[r2SCAN+rVV10] C12H8FeN4S2 (C2/c, No. 15): m*_DOS,h = 9.5 m_0, effective density of states in the valence band at 300 K = 7.3e+20 per cm³, VB1–VB2 splitting = 0.00 eV
[r2SCAN+rVV10] AuInS2 (Ibam): m*_DOS,h = 0.62 m_0, effective density of states in the valence band at 300 K = 1.2e+19 per cm³, VB1–VB2 splitting = 1.15 eV